Formula & Symmetry & Theory & Result \\
\hline
C14H8N2 & P21/c & r2SCAN+rVV10 & volume of the conventional unit cell 481.4 Å³; number of formula units Z 2 \\
AlTa2W5 & Pm & MACE-MPA-0 (machine-learned potential) & volume of the conventional unit cell (Z = 1) 130.6 Å³; volume per atom 16.32 Å³ \\
Rb3In3SnO8 & R-3m & r²SCAN & volume of the conventional unit cell (hexagonal axes, Z = 3) 731.7 Å³ \\
Cu2TeI3Br3 & P1 & PET-OMat-S+D3(BJ) (machine-learned potential) & volume of the conventional unit cell 275.9 Å³; number of formula units Z 1; volume per atom 30.65 Å³ \\
PdAuSn & F-43m & revTPSS & volume of the conventional unit cell (12 atoms) 245.5 Å³; volume per atom 20.45 Å³ \\
CaNi2GeAs & I4mm & r²SCAN & volume of the conventional unit cell (Z = 2) 163.0 Å³ \\
K3BP2 & C2/c & BEEF-vdW & volume of the conventional unit cell (24 atoms) 723.7 Å³; volume per atom 30.16 Å³ \\
Mn5CoZn4 & P4/mmm & PBEsol & volume of the conventional unit cell (Z = 1) 124.6 Å³; volume per atom 12.46 Å³ \\